{"formula": "Ag7ZnAu8F32", "sg": "I422", "xc": "PBE0", "formation energy per atom [eV atom⁻¹]": -1.20}
{"formula": "Nb2Al3", "sg": "Fdd2", "xc": "r2SCAN", "formation energy per atom [eV atom⁻¹]": -0.37}
{"formula": "CuV2(NH3)2O6", "sg": "P2/c", "xc": "r²SCAN+U", "formation energy per atom [eV atom⁻¹]": -1.28}
{"formula": "Rb2AgPa2Se6", "sg": "C2/m", "xc": "r²SCAN+rVV10", "magnetic moment per atom [Bohr magnetons per atom]": 0.09}
{"formula": "Cu2CdSiTeSe3", "sg": "Cm", "xc": "r²SCAN+rVV10", "mass density [g cm⁻³]": 5.61, "E_hull (compound itself excluded from the hull) [meV atom⁻¹]": 18, "cohesive energy [eV atom⁻¹]": 3.50}
{"formula": "Co4PdSe8", "sg": "F-43m", "xc": "r2SCAN", "bare Drude plasma energy [eV]": 2.28, "first (lowest) plasmon energy [eV]": 20.59, "solar-weighted absorptance of an optically thick sample [%]": 52, "light transmittance τ_v of a 10 nm layer [%]": 29, "avg. Im ε_inter for λ from 800 to 2500 nm": 24}
{"formula": "Y3PdZn3", "sg": "Imm2", "xc": "r2SCAN", "formation energy per atom [eV atom⁻¹]": -0.52}
{"formula": "Ti3ZnCN", "sg": "P-3m1", "xc": "r2SCAN", "3d-projected electron count per Ti site in the occupied bands": 2.8, "band center ε_3d − E_F of occupied Ti states [eV]": -2.68, "3d-projected electron count per Zn site in the occupied bands": 9.9, "band center ε_3d − E_F of occupied Zn states [eV]": -6.88, "2p-projected electron count per C site in the occupied bands": 3.4, "band center ε_2p − E_F of occupied C states [eV]": -3.31}
{"formula": "Ca2Pt4Ga3Sb", "sg": "P-4m2", "xc": "r2SCAN", "average Bader volume per Ca atom [Å^3]": 13.9, "average Bader volume per Pt atom [Å^3]": 25.9, "average Bader volume per Ga atom [Å^3]": 14.6, "average Bader volume per Sb atom [Å^3]": 21.6}
{"formula": "CuMn4O8", "sg": "C2/m", "xc": "r²SCAN+U", "electron band mass [m_0]": 2.70}
{"formula": "LaHfSbO6", "sg": "P312", "xc": "r2SCAN", "electron band mass [m_0]": 0.55}
{"formula": "AsTeSe2", "sg": "P1", "case": "holes", "xc": "r²SCAN with spin–orbit coupling", "remark": "The undoped crystal's own electrons and holes change the coefficient by 10 μV/K or more up to 10¹⁸ per cm³ at 900 K, and the second set's often at heavier doping and lower temperature too. Those values hang on the gap, and on giving electrons and holes the same relaxation time. r2SCAN usually makes a gap too narrow. HSE06 gives these bands a gap of 1.35 eV", "peak relaxation-time-normalized power factor at room temperature [×10¹⁰ W/(m K² s)]": 5.4, "peak relaxation-time-normalized power factor at 600 K [×10¹⁰ W/(m K² s)]": 13, "peak relaxation-time-normalized power factor at 900 K [×10¹⁰ W/(m K² s)]": 19}